CoRh2Ru2 [Immm] by PBEsol+DMFT → γ_el 20.830 mJ/(mol K²)
Mn3Zr [R-3m] by r²SCAN → ΔE_hull 49 meV/atom, atomization energy per atom 3.92 eV atom⁻¹, electronic DOS g(E_F) 0.66 per eV per atom, γ_bare 6.20 mJ/(mol K²), calculated density 6.63 g cm⁻³
nickel monotelluride (NiTe) [R-3m], +1% uniaxial deformation along [1-100] by PBEsol+DMFT → γ_el 3.992 mJ/(mol K²)
Li2PaPt2 [R-3m] by r²SCAN → ΔE_hull 0.0 meV/atom, atomization energy per atom 4.96 eV atom⁻¹, electronic DOS g(E_F) 0.66 per eV per atom, γ_bare 7.80 mJ/(mol K²), calculated density 12.24 g cm⁻³, formation enthalpy with spin-orbit coupling -0.786 eV atom⁻¹
Ag3Au [Pmmm] by r²SCAN → ΔE_hull 9 meV/atom, atomization energy per atom 3.06 eV atom⁻¹, electronic DOS g(E_F) 0.26 per eV per atom, γ_bare 2.48 mJ/(mol K²), calculated density 12.48 g cm⁻³, formation enthalpy with spin-orbit coupling -0.049 eV atom⁻¹
AlFe4Hf3 [P4/mmm] by r²SCAN → ΔE_hull 168 meV/atom, atomization energy per atom 5.31 eV atom⁻¹, electronic DOS g(E_F) 0.32 per eV per atom, γ_bare 5.92 mJ/(mol K²), calculated density 10.9 g cm⁻³, formation enthalpy with spin-orbit coupling -0.155 eV atom⁻¹
AgSrTe2 [I4/mmm] by r²SCAN+rVV10 → ΔE_hull 63 meV/atom, atomization energy per atom 3.52 eV atom⁻¹, electronic DOS g(E_F) 0.11 per eV per atom, γ_bare 1.08 mJ/(mol K²), calculated density 6.49 g cm⁻³, formation enthalpy with spin-orbit coupling -0.983 eV atom⁻¹
Ra2SrMoO6 [I4/m] by r²SCAN+U, harmonic, at constant volume → harmonic isochoric heat capacity at 298 K from r2SCAN with a Hubbard U correction 209 J/(mol K)
Na2SrMg(PO4)2 [C2/c] by r²SCAN → entropy of lattice vibrations at 50 K 17 J/(mol K), entropy of lattice vibrations at 100 K 70 J/(mol K), entropy of lattice vibrations at 200 K 179 J/(mol K), entropy of lattice vibrations at 298 K 269 J/(mol K), entropy of lattice vibrations at 600 K 465 J/(mol K), entropy of lattice vibrations at 1000 K 630 J/(mol K)
Ti3AuO [Cmcm] by r²SCAN → ΔE_hull 40 meV/atom, atomization energy per atom 5.44 eV atom⁻¹, electronic DOS g(E_F) 0.64 per eV per atom, γ_bare 7.50 mJ/(mol K²), calculated density 8.41 g cm⁻³, formation enthalpy with spin-orbit coupling -1.402 eV atom⁻¹
AlNi4Zn [C2/m] by r²SCAN → ΔE_hull 105 meV/atom, atomization energy per atom 4.21 eV atom⁻¹, electronic DOS g(E_F) 0.64 per eV per atom, γ_bare 9.12 mJ/(mol K²), calculated density 8.06 g cm⁻³
Ba3Pt8In [R3m] by r²SCAN → ΔE_hull 34 meV/atom, atomization energy per atom 5.24 eV atom⁻¹, electronic DOS g(E_F) 0.28 per eV per atom, γ_bare 7.8 mJ/(mol K²), calculated density 14.11 g cm⁻³, formation enthalpy with spin-orbit coupling -0.699 eV atom⁻¹
Au2PdPt [P4/mmm] by r²SCAN → ΔE_hull 66 meV/atom, atomization energy per atom 4.17 eV atom⁻¹, electronic DOS g(E_F) 0.66 per eV per atom, γ_bare 6.24 mJ/(mol K²), calculated density 17.79 g cm⁻³, formation enthalpy with spin-orbit coupling -0.023 eV atom⁻¹
A-site-ordered perovskite CaMn3O12V4 by r²SCAN → ΔE_hull 1 meV/atom, atomization energy per atom 5.80 eV atom⁻¹, electronic DOS g(E_F) 0.48 per eV per atom, γ_bare 22.8 mJ/(mol K²), calculated density 4.98 g cm⁻³
ThOsSi3 [I4mm] by r²SCAN → ΔE_hull 0.0 meV/atom, atomization energy per atom 6.30 eV atom⁻¹, electronic DOS g(E_F) 0.29 per eV per atom, γ_bare 3.45 mJ/(mol K²), calculated density 9.39 g cm⁻³, formation enthalpy with spin-orbit coupling -0.687 eV atom⁻¹
Ge2SbTe3Y6 [C2/m] by r²SCAN+rVV10 → ΔE_hull 0.0 meV/atom, atomization energy per atom 5.19 eV atom⁻¹, electronic DOS g(E_F) 0.20 per eV per atom, γ_bare 5.6 mJ/(mol K²), calculated density 5.83 g cm⁻³, formation enthalpy with spin-orbit coupling -1.478 eV atom⁻¹